{"compound": "Mg14SiTe16", "space_group": "Cmm2, orthorhombic", "system": "silver interstitial (Ag_i)", "method": "r²SCAN+rVV10", "Δμ_tot of the cell upon incorporation of a single Ag atom [Bohr magnetons]": 0.97}